Computed values

Calculations on GaBP2 in P3m1, #156 with GGA-PBEsol yield a cell volume of 124.6 Å³ and a number of atoms in the cell of 8. With GGA-PBEsol, we obtain for perovskite-type YRh3B a unit-cell volume (Z = 1) of 71.44 Å³. With GGA-PBEsol, we obtain for MgMn2SSe2 in Imm2 (remark: not the ground state) a unit cell volume (12 atoms) of 287.0 Å³. Calculations on PtIrSi2 in Pm, #6 with PET-OMat-S (machine-learned potential) yield a unit-cell volume of 238.6 Å³ and a number of atoms in the cell of 16. With CHGNet 0.3.0+D3(BJ) (machine-learned potential), we obtain for cubic perovskite BaZrO3 a volume of the conventional unit cell (Z = 1) of 75.75 Å³ and a volume per atom of 15.15 Å³. Calculations on SiSe2 in P63/mmc with LDA yield a unit cell volume of 116.8 Å³ and a number of atoms in the cell of 6. With PBE+U, we obtain for NaSrCrO3 in Cmce, #64 a unit-cell volume (Z = 8) of 756.5 Å³ and a volume per atom of 15.76 Å³. Calculations on Ra2MgF6 in I4/mmm, #139 with OFR2 yield a conventional cell volume (18 atoms) of 276.2 Å³.